Simulation summary

Crystal  Space group  System  Method  Remark  Result
RuTcHf2  Fm-3m  -  r2SCAN  -  D_calc 13.62 g/cm^3; E_hull (compound itself excluded from the hull) -4 meV atom⁻¹; cohesive energy (E_coh) 7.02 eV/atom; Fermi-level density of states 0.54 per eV per atom
Ni7MgAs2  I4/mmm  -  r2SCAN  -  optical absorption per unit volume of a small spherical particle in water between 400 and 700 nm 20 μm²/μm³; optical absorption per unit volume of a small spherical particle in water between 700 and 1350 nm 4.4 μm²/μm³
MoWTi2C3  Cm  -  r2SCAN  -  number of electrons in occupied 2p states per C atom 3.3; occupied C 2p band center relative to the Fermi level -4.54 eV
SrBaC2O6  Pm  -  r2SCAN  -  static dielectric constant 8
WAg2Se4  I-42m  element: Ag  r2SCAN+rVV10, harmonic  -  frequency of the lowest-lying optic mode at the Brillouin-zone centre (r²SCAN, imaginary taken as negative) 42 cm⁻¹; highest Γ-point phonon frequency without LO-TO splitting (r2SCAN) 288 cm⁻¹; minimum r2SCAN phonon frequency at cell-doubling zone-boundary points (negative if imaginary) 21 cm⁻¹; phonon ω_min (r2SCAN, negative if imaginary, else 0) 0 cm⁻¹; max. phonon freq. (r2SCAN) 294 cm⁻¹; r²SCAN mean phonon frequency 138 cm⁻¹
Ga4IrCa  Cmcm  -  r2SCAN  -  minimum Ir–Ga interatomic distance 2.46 Å; Ga–Ga nearest-neighbor distance 2.68 Å; minimum Ca–Ga interatomic distance 2.96 Å
Tl2InH3F6  C2/m  -  HSE06  doubtful: it includes the strain energy of another functional's geometry  mixing enthalpy with respect to R-3m TlHF2 and R-3m InHF2 -0.158 meV atom⁻¹
Bi4ZrHf  P2/m  -  r2SCAN+rVV10  -  ω_p 5.25 eV; Fermi velocity v_F (rms) 9.41 ×10⁵ m/s; ρ_0λ product 17.6 ×10⁻¹⁶ Ω m²; minimum plasma frequency 1.60 eV; ω_p,max 6.42 eV; ρ_0λ along the best axis 11.9 ×10⁻¹⁶ Ω m²
orthorhombic iron ditelluride  -  Te-site As, growth conditions most conducive to defect formation  r2SCAN with HSE06 band edges  -  defect formation energy of the 0 charge state for E_F at the valence band edge 0.77 eV; defect formation energy of the -1 charge state for E_F at the valence band edge 0.78 eV
C5H7N3  P212121  -  HSE06  -  calculated smallest direct gap 4.38 eV; calculated electronic band gap E_g with SOC included 4.29 eV
monoclinic ZnWO4 (010)/rhombohedral Al2O3 (01-12) stack  -  -  r2SCAN+rVV10  -  ideal work of separation 1.79 J/m2; closest atomic contact across the interface 1.95 Å; interface dipole potential step ΔV -0.787 eV
ZnAuPtPd2  Cmcm  -  PBEsol  -  lowest Γ-point phonon frequency excluding acoustic modes (imaginary reported as negative) 75.61 cm⁻¹
Ti5Ge  Cmmm  (110) surface, ending in half a plane of Ge over Ti  r2SCAN  -  average surface stress (f_xx + f_yy)/2 (positive in tension) 1.7 N/m
naphthalene (C10H8)  -  at 1 GPa  r2SCAN+rVV10  -  harmonic mean of the directional hole effective masses 1.890 m_e
Ta8Pt  Fmmm  (001) surface, 20.5 Å film  PET-MAD-S 1.6 (machine-learned potential)  -  surface energy γ 2.8 J/m2
Heusler MnCo2Si  Fm-3m  Na substituting for Si, 1 in 8  r2SCAN  -  lattice parameter a 5.605 Å; ⟨d_NN⟩ (dopant site, 8-fold coordination) 2.529 Å; relative variation of the volume per atom 1.128 %